DFT results

Task: estimate the r2SCAN+rVV10 result for monolayer MoxW1−xTe2 (x = 0.5) stacked on monolayer WSSe.
Answer: binding energy 17.51 meV/Å², spacing 3.75 Å and interface dipole -0.015 eV

Task: estimate the r2SCAN+rVV10 result for CH on HfS2 (remark: unreliable, as it has next to no gap).
Answer: binding energy 14.0 meV/Å² and spacing 2.79 Å

Task: estimate the r2SCAN+rVV10 result for monolayer PtSeTe stacked on monolayer WSe2.
Answer: binding energy 15.78 meV/Å², spacing 3.675 Å and interface dipole -0.012 eV

Task: estimate the r2SCAN+rVV10 result for monolayer BN stacked on monolayer MgPSe3.
Answer: binding energy 14.4 meV/Å², spacing 3.56 Å and interface dipole -0.108 eV

Task: estimate the r2SCAN+rVV10 result for monolayer PbI2 stacked on monolayer MgAl2Se4.
Answer: binding energy 9.58 meV/Å², spacing 3.722 Å and interface dipole 0.008 eV

Task: estimate the r2SCAN+rVV10 result for monolayer YOBr stacked on monolayer Bi2Te3.
Answer: binding energy 11.1 meV/Å², spacing 3.68 Å and interface dipole -0.0885 eV

Task: estimate the r2SCAN+rVV10 result for monolayer WSi2N4 stacked on monolayer PtSTe.
Answer: binding energy 16.8 meV/Å², spacing 3.62 Å and interface dipole -0.171 eV

Task: estimate the r2SCAN+rVV10 result for monolayer SnO stacked on monolayer MoxW1−xSe2 (x = 0.5).
Answer: binding energy 13.3 meV/Å², spacing 3.82 Å and interface dipole -0.0784 eV

Q: What does r2SCAN+rVV10 give for monolayer BiClTe stacked on monolayer GaS?
A: The binding energy is 11.70 meV/Å², the spacing is 3.609 Å and the interface dipole is 0.023 eV.

Q: What does r2SCAN+rVV10 give for monolayer ZrSSe stacked on monolayer PdSe2?
A: The binding energy is 14.41 meV/Å², the spacing is 3.281 Å and the interface dipole is 0.126 eV.

Task: estimate the r2SCAN+rVV10 result for monolayer CaI2 stacked on monolayer SbI3.
Answer: binding energy 8.18 meV/Å², spacing 3.84 Å and interface dipole -0.0265 eV

Q: What does r2SCAN+rVV10 give for PtTeS on MoS2?
A: The binding energy is 16.2 meV/Å², the spacing is 3.38 Å and the interface dipole is 0.0879 eV.

Q: What does r2SCAN+rVV10 give for monolayer SnS stacked on monolayer BiTeI (remark: unreliable, as it has next to no gap)?
A: The binding energy is 14.00 meV/Å² and the spacing is 3.514 Å.

Q: What does r2SCAN+rVV10 give for monolayer MoSTe stacked on monolayer ZrSe2 (remark: unreliable, as it has next to no gap)?
A: The binding energy is 16.5 meV/Å² and the spacing is 3.67 Å.

Task: estimate the r2SCAN+rVV10 result for monolayer PbFI stacked on monolayer WSe2.
Answer: binding energy 12.84 meV/Å², spacing 3.689 Å and interface dipole -0.074 eV

Q: What does r2SCAN+rVV10 give for monolayer PtTeS stacked on monolayer MoSeS?
A: The binding energy is 16.50 meV/Å², the spacing is 3.245 Å and the interface dipole is 0.114 eV.